Compound & Symmetry & Theory & DOS near E_F (about ±0.2 eV) [states/eV per atom] & Spin polarization near the Fermi level [%] & Maximum spin magnetic moment on a single atom [μ_B] \\
\hline
Cu₂CrSiSe₄ & I4̄2m & PBEsol & 0.328 & 100 & 3.558 \\